Calculated properties

Calculations on trigonal LiTlThCl6 in P-31c, no. 163 with r2SCAN+rVV10 yield a cell volume V of 545.8 Å³, a number of atoms in the cell of 18 and a volume per atom of 30.32 Å³.
With r²SCAN, we obtain for rhombohedral ZrTiC2 in R-3m, no. 166 a unit cell volume (hexagonal axes, 12 atoms) of 139.4 Å³.
Calculations on trigonal BaHgSbH in P3m1, no. 156 with HSE06 yield a cell volume of 103.6 Å³ and a number of atoms in the cell of 4.
Calculations on tetragonal Ti3ZnAl2 in P4/mmm, no. 123 with PET-OMat-S (machine-learned potential) yield a unit cell volume of 95.88 Å³ and a number of formula units Z of 1.
With PET-OMat-S (machine-learned potential), we obtain for rhombohedral Cs5CuBi2 in R-3m, no. 166 a cell volume (hexagonal axes, Z = 3) of 1167 Å³.
Calculations on rhombohedral elemental antimony in R-3m, no. 166 with PET-MAD-S 1.6 (machine-learned potential) yield a unit-cell volume (hexagonal axes) of 190.1 Å³, a number of atoms in the cell of 6 and a volume per atom of 31.69 Å³.
Calculations on hexagonal NbW3S8 in P-6m2, no. 187 with PBE+D3(BJ) yield a unit cell volume (12 atoms) of 212.0 Å³ and a volume per atom of 17.66 Å³.
Calculations on monoclinic NaYP4O12 in C2/c, no. 15 with r2SCAN+rVV10 yield a unit cell volume of 875.5 Å³ and a number of atoms in the cell of 72.
Calculations on rhombohedral Sc2TeSe in R-3m, no. 166 with r²SCAN yield a cell volume (hexagonal axes) of 274.2 Å³ and a number of formula units Z of 3.
Calculations on zircon-type terbium orthovanadate with r²SCAN yield a unit cell volume (24 atoms) of 322.3 Å³ and a volume per atom of 13.43 Å³.
Calculations on tetragonal NaKSe in P4/nmm, no. 129 with rMS-RPBEl yield a unit cell volume of 204.2 Å³ and a number of atoms in the cell of 6.
With r²SCAN, we obtain for Zr3TaC4 in Pm-3m a volume of the unit cell of 99.92 Å³ and a number of atoms in the cell of 8.
With r²SCAN, we obtain for GaB2N2P in P3m1 a volume of the conventional unit cell (Z = 1) of 58.60 Å³.
Calculations on monoclinic ZrTi2C in C2/m, no. 12 with HSE06 yield a volume of the conventional unit cell of 126.1 Å³, a number of atoms in the cell of 8 and a volume per atom of 15.77 Å³.
Calculations on TaTi3Mo2 in P4/mmm with r2SCAN+SOC yield a unit-cell volume (6 atoms) of 99.73 Å³.
With r²SCAN, we obtain for rhombohedral CrZnSbTe in R3m, no. 160 a unit cell volume (hexagonal axes, Z = 3) of 299.2 Å³ and a volume per atom of 24.93 Å³.